| Formula | Symmetry | Theory | Result |
|---|---|---|---|
| Zn2Na2Si2O7 | Ama2, orthorhombic | r2SCAN | unit cell volume (Z = 4) 638.6 Å³; volume per atom 12.28 Å³ |
| AlCdAg2CsS4 | P2/c, monoclinic | r2SCAN+rVV10 | unit cell volume 532.3 Å³; number of atoms in the cell 18 |
| CdCaGe | P4/nmm, tetragonal | r2SCAN | unit cell volume 142.3 Å³; number of atoms in the cell 6; volume per atom 23.72 Å³ |
| Al2GaTiSb4 | P-4m2, tetragonal | PET-OMat-S (machine-learned potential) | unit cell volume 245.3 Å³; number of atoms in the cell 8 |
| SnPtS4 | P-4m2 | PET-OMat-S (machine-learned potential) | unit cell volume 547.0 Å³; number of atoms in the cell 24 |
| Hg6SeSTe4 | Cm, monoclinic | r2SCAN | unit cell volume 788.5 Å³; number of formula units Z 2 |
| WGeSi2O8 | Pm | PBE | unit cell volume (12 atoms) 110.5 Å³ |
| Mn15Ge5C4 | P4/m | r2SCAN | unit cell volume (Z = 1) 317.5 Å³ |
| ScAl3N4 | Cm | PBE | unit cell volume 185.3 Å³; number of formula units Z 2 |
| Hg2Mg | P6_222, hexagonal | r2SCAN | unit cell volume 197.5 Å³; number of atoms in the cell 9 |
| TiVSi2 | Pmmm, orthorhombic | PET-OMat-S (machine-learned potential) | unit cell volume 55.23 Å³; number of atoms in the cell 4 |
| TaCs2OBr3Cl2 | Fmm2, orthorhombic | MACE-MPA-0 (machine-learned potential) | unit cell volume (36 atoms) 1284 Å³; volume per atom 35.68 Å³ |
| NbCuO3 | C2/m, monoclinic | PBEsol | unit cell volume (40 atoms) 552.9 Å³ |
| CuZn | P6_3/mmc, hexagonal | PET-MAD-S 1.6 (machine-learned potential) | unit cell volume (Z = 2) 50.04 Å³ |
| CsAlSiO4 | Pnc2 | SevenNet-l3i5 (machine-learned potential) | unit cell volume 479.6 Å³; number of formula units Z 4; volume per atom 17.13 Å³ |
| GaBaPO | P3m1, trigonal | PBEsol | unit cell volume (4 atoms) 85.09 Å³ |